Computed values

| formula | symmetry | theory | remark | result |
|---|---|---|---|---|
| CoNi4Pt3 | C2/m | DFT-r2SCAN | - | magnetic moment 6.09 μB/formula unit |
| KSc3Hf2N6 | P-3m1 | DFT-r2SCAN | - | total magnetic moment 0.00 μB/formula unit |
| Os3Al | Fm-3m | DFT-r2SCAN | - | magnetic moment 1.39 μB per formula unit |
| ScHf4N5 | R-3m | DFT-r2SCAN | - | net moment per formula unit 0.00 μB |
| rock-salt AlP | Fm-3m | r²SCAN+rVV10 | - | magnetic moment 0.00 μB per formula unit |
| Mg2FeB6 | C2/m | DFT-r2SCAN | another spin order may be lower | net moment per formula unit 2.72 μB |
| TiCl2 | Fm-3m | DFT-r2SCAN | another spin order may be lower | net magnetic moment 2.00 μB/formula unit |
| L12 Ni3Ga | - | LAK | - | total magnetic moment 1.08 μB per formula unit |